DFT results

According to DFT-r2SCAN, tetragonal ZrCoCuSi₂ (zirconium cobalt copper silicide) (I4̄m2) has a density of states at the Fermi level of 0.29 per eV per atom.
At the r2SCAN+rVV10 level, monoclinic Rb₃Pr₂HoTe₆ (rubidium praseodymium holmium telluride) (C2/m) (remark: 4f levels left out) shows a formation energy relative to the convex hull of 4 meV atom⁻¹ and a mass per unit volume of 5.29 g cm⁻³.
At the r2SCAN with HSE06's shift level, Te-Ge glass (37 at.% Ge, balance Te) (remark: a learned potential made the glass) shows an index of refraction at 1550 nm of 4.512.
At the DFT-r2SCAN level, trigonal Ba1 Hf1 O8 P2 (P3̄) shows an avg. on-site spring constant k of Ba of 61 N/m, an avg. on-site spring constant k of Hf of 424 N/m, an avg. on-site spring constant k of P of 1031 N/m and an avg. on-site spring constant k of O of 346 N/m.
At the DFT-r2SCAN level, orthorhombic NiCrTiS₄ (nickel chromium titanium sulfide) (Imma) (at 300 K) (remark: metallic, and in good metals electrons carry most of the heat; the lattice part leaves out scattering by electrons, so may be too high) shows a lattice thermal conductivity along the a axis within a single 100 nm grain of 3.7 W/mK, a grain-interior phonon thermal conductivity parallel to b at 100 nm grain size of 4.4 W/mK and a c-axis lattice thermal conductivity of a single 100 nm grain of 2.8 W/mK.
According to r2SCAN+rVV10, tetragonal Ba₃Ta₂S₇ (barium tantalum sulfide) (I4/mmm) (remark: metallic, and in good metals electrons carry most of the heat) has a ratio of bulk to shear moduli (K/G) of 1.99, a longitudinal sound velocity vL of 4.88 km s⁻¹, a transverse speed of sound of 2.68 km s⁻¹, a mean sound speed of 2.98 km s⁻¹, a Debye characteristic temperature of 306 K and a κ_min of 0.68 W/mK.
At the r2SCAN+rVV10 level, rhombohedral YI₃ (yttrium iodide) (R3̄) shows a formation energy relative to the convex hull of 0.0 meV atom⁻¹, an energy of cohesion of 3.80 eV per atom, a mass per unit volume of 4.62 g cm⁻³ and a formation energy E_f calculated with spin–orbit coupling (SOC) of -1.604 eV per atom. When it is measured, the cohesive energy is 3.46 eV per atom (heats of formation), the density is 4.62 g/cm³ (trigonal) and the formation enthalpy is -143.2 kcal/mol (298 K).
According to r2SCAN shifted to the HSE06 gap, monoclinic Mg₂HfTiN₄ (magnesium hafnium titanium nitride) (P2/m) has a long-wavelength refractive index of 2.83, an ε_inf of 8.02, an index of refraction at 589 nm of 3.15, a birefringence Δn at long wavelengths of 0.319, a birefringence at 589 nm of 0.450 and a threshold energy for direct absorption of 1 per micrometer of 2.49 eV.